stannite-type CuZn2GaSe4 | r2SCAN+rVV10 | calculated Kane parameter Ep for the transition across the lowest direct bandgap: 2.55 eV
monoclinic BiO2 (dibismuth tetroxide) (C2/c, #15) | r²SCAN | calculated Kane parameter Ep for the transition across the lowest direct bandgap: 0.06 eV